First-principles data

According to r2SCAN, LaLiS2 (P21/c) (temp. 300 K) has a phonon frequency at 50% of cumulative κ_lat (grain size 100 nm) of 49 cm⁻¹ and a phonon frequency at 90% of cumulative κ_lat (grain size 100 nm) of 111 cm⁻¹. At the r2SCAN+rVV10 level, EuK4P2S8 (Ibam) (temp. 300 K) shows a phonon frequency at 50% of cumulative κ_lat (grain size 100 nm) of 36 cm⁻¹ and a phonon frequency at 90% of cumulative κ_lat (grain size 100 nm) of 124 cm⁻¹. At the r2SCAN+U level, fairfieldite (Ca2Mn(PO4)2·2H2O) (temp. 300 K) shows a phonon frequency at 50% of cumulative κ_lat (grain size 100 nm) of 87 cm⁻¹ and a phonon frequency at 90% of cumulative κ_lat (grain size 100 nm) of 223 cm⁻¹. At the r2SCAN level, ZrCuF6 (P-1) (temp. 300 K) shows a phonon frequency at 50% of cumulative κ_lat (grain size 100 nm) of 61 cm⁻¹ and a phonon frequency at 90% of cumulative κ_lat (grain size 100 nm) of 237 cm⁻¹. At the r2SCAN+rVV10 level, DyO2H2Cl (P21/m) (temp. 300 K) shows a phonon frequency at 50% of cumulative κ_lat (grain size 100 nm) of 70 cm⁻¹. At the r2SCAN+U level, CrMgAgF6 (P-31c) (temp. 600 K) shows a phonon frequency at 50% of cumulative κ_lat (grain size 100 nm) of 59 cm⁻¹ and a phonon frequency at 90% of cumulative κ_lat (grain size 100 nm) of 300 cm⁻¹. At the r2SCAN+rVV10 level, TlYTe2 (R-3m) (at 300 K) shows a phonon frequency at 50% of cumulative κ_lat (grain size 100 nm) of 35 cm⁻¹ and a phonon frequency at 90% of cumulative κ_lat (grain size 100 nm) of 148 cm⁻¹. At the r2SCAN level, CdGeN2 (I-42d) (temp. 300 K) shows a phonon frequency at 50% of cumulative κ_lat (grain size 100 nm) of 79 cm⁻¹ and a phonon frequency at 90% of cumulative κ_lat (grain size 100 nm) of 216 cm⁻¹. At the r2SCAN+U level, MgMnF6 (R-3) (at 300 K) shows a phonon frequency at 50% of cumulative κ_lat (grain size 100 nm) of 84 cm⁻¹ and a phonon frequency at 90% of cumulative κ_lat (grain size 100 nm) of 327 cm⁻¹. At the r2SCAN+rVV10 level, ZnCd2Te2Se (Cmc21) (temp. 300 K) shows a phonon frequency at 50% of cumulative κ_lat (grain size 100 nm) of 35 cm⁻¹ and a phonon frequency at 90% of cumulative κ_lat (grain size 100 nm) of 95 cm⁻¹. At the r2SCAN level, Au3Lu3Sb4 (I-43d) (temp. 600 K) shows a phonon frequency at 50% of cumulative κ_lat (grain size 100 nm) of 26 cm⁻¹ and a phonon frequency at 90% of cumulative κ_lat (grain size 100 nm) of 85 cm⁻¹. At the r2SCAN+rVV10 level, InSiSe3 (P-31m) (temp. 600 K) shows a phonon frequency at 50% of cumulative κ_lat (grain size 100 nm) of 39 cm⁻¹ and a phonon frequency at 90% of cumulative κ_lat (grain size 100 nm) of 86 cm⁻¹. According to r2SCAN+U, beta-UNiO4 (temp. 600 K) has a phonon frequency at 50% of cumulative κ_lat (grain size 100 nm) of 84 cm⁻¹ and a phonon frequency at 90% of cumulative κ_lat (grain size 100 nm) of 431 cm⁻¹. According to r2SCAN, SrScSi4N7 (P63mc) (at 300 K) has a phonon frequency at 50% of cumulative κ_lat (grain size 100 nm) of 174 cm⁻¹ and a phonon frequency at 90% of cumulative κ_lat (grain size 100 nm) of 416 cm⁻¹. According to r2SCAN, MgSrSbF (P4/nmm) (temp. 600 K) has a phonon frequency at 50% of cumulative κ_lat (grain size 100 nm) of 60 cm⁻¹ and a phonon frequency at 90% of cumulative κ_lat (grain size 100 nm) of 230 cm⁻¹. At the r2SCAN level, CuInSeS (R3m) (at 300 K) shows a phonon frequency at 50% of cumulative κ_lat (grain size 100 nm) of 47 cm⁻¹ and a phonon frequency at 90% of cumulative κ_lat (grain size 100 nm) of 92 cm⁻¹.